DFT results

formula & symmetry & method & remark & result \\
\hline
InSBr & #12 & HSE06+D3 & - & cell volume V (12 atoms) 355.9 Å³ \\
hcp Ag & - & PBE & - & volume of the conventional unit cell 35.80 Å³; number of atoms in the cell 2 \\
MgGeO₃ & #12 & rigid-ion Morse (force field) & - & unit-cell volume 221.6 Å³; number of atoms in the cell 20 \\
calcium nickel oxide (Ca₄Ni₆O₁₃) & #42 & PBE+U & - & unit cell volume 1464 Å³; number of formula units Z 4 \\
indium sulfide (InS) & #140 & HSEsol & - & volume of the conventional unit cell 390.9 Å³; number of formula units Z 8 \\
hafnium bismuth nitride (Hf₂BiN) & #194 & optB88-vdW & - & conventional cell volume (8 atoms) 144.3 Å³ \\
gold cadmium aluminum arsenide (Au₃Cd₃AlAs) & #25 & SevenNet-0 (machine-learned potential) & - & conventional cell volume (Z = 1) 158.0 Å³; volume per atom 19.75 Å³ \\
HgZnSSe & #17 & HSE06 & - & unit-cell volume (8 atoms) 195.3 Å³ \\
tungsten silicide (W₃Si₂) & #127 & PBEsol & - & cell volume V 141.9 Å³; number of atoms in the cell 10 \\
lanthanum yttrium oxide (LaYO₃) & #164 & MACE-MPA-0 (machine-learned potential) & - & cell volume V 152.2 Å³; number of formula units Z 2 \\
VMn & Pm-3m & PET-OMat-S (machine-learned potential) & - & unit cell volume (Z = 1) 23.71 Å³ \\
ZnHgI4 & P-4m2 & PBE+D3(BJ) & - & cell volume V (6 atoms) 226.7 Å³ \\
tetragonal NbO(PO₄) & - & r2SCAN & - & cell volume V 169.1 Å³; number of formula units Z 2 \\
intermetallic La₄Pd₁₂Ga & #229 & r2SCAN & - & cell volume V (34 atoms) 636.1 Å³; volume per atom 18.71 Å³ \\
Cr4AgZnTe8 & F-43m & r2SCAN & - & cell volume V (56 atoms) 1502 Å³ \\
lithium ruthenium niobium oxide (Li₂₄RuNb₇O₂₈) & #1 & r2SCAN & - & cell volume V 581.4 Å³; number of atoms in the cell 60 \\
intermetallic SrAuNiZn & #160 & r2SCAN & - & unit cell volume (hexagonal axes, Z = 3) 260.6 Å³ \\
intermetallic Ru₂Ni₃Al₅ & #65 & PBEsol & - & unit cell volume (20 atoms) 247.3 Å³ \\
tantalum phosphide (TaP) & #187 & PBEsol & - & unit cell volume (2 atoms) 30.93 Å³ \\
erbium gallium sulfide (Er₃GaS₆) & #36 & HSE06 & - & volume of the unit cell (Z = 4) 890.0 Å³ \\
rhombohedral Sb₂Se₃ & - & r2SCAN+rVV10 & - & volume of the conventional unit cell (hexagonal axes, 15 atoms) 408.2 Å³ \\
Ta4InAlC2 & P-6m2 & PBEsol & - & cell volume V 117.7 Å³; number of formula units Z 1; volume per atom 14.71 Å³ \\
aluminum indium gallium nitride (AlIn₂GaN₄) & #8 & PET-OMAD-S (machine-learned potential) & - & unit cell volume 419.3 Å³; number of formula units Z 4 \\
scandium selenide (Sc₇Se₈) & #225 & r2SCAN & - & conventional cell volume (60 atoms) 1286 Å³ \\
strontium phosphide (SrP) & #189 & r2SCAN+rVV10 & - & unit cell volume 337.8 Å³; number of atoms in the cell 12 \\
intermetallic MoCr₄Zn & #216 & r2SCAN+rVV10 & - & unit-cell volume 299.2 Å³; number of atoms in the cell 24 \\
cesium rubidium fluoride (CsRb₄F₅) & #12 & PET-MAD-S 1.6 (machine-learned potential) & - & cell volume 463.9 Å³; number of formula units Z 2 \\
NaVTeO₆ & #4 & r2SCAN & - & unit cell volume 216.7 Å³; number of formula units Z 2 \\
cesium lithium bismuth bromide (Cs₂LiBiBr₆) & #225 & SCAN+rVV10 & - & unit cell volume 1355 Å³; number of formula units Z 4 \\
double perovskite La₂CoPtO₆ & - & r2SCAN & - & unit-cell volume (20 atoms) 251.1 Å³; volume per atom 12.55 Å³ \\
intermetallic Fe₃Ni₂ & #123 & PET-OMat-S (machine-learned potential) & - & cell volume (10 atoms) 113.2 Å³; volume per atom 11.32 Å³ \\
niobium nickel silicide (NbNi₂Si₃) & #8 & PBEsol & doubtful: it relaxed to a cell whose proportions differ from the given one's by over 8% & unit cell volume (Z = 2) 167.2 Å³ \\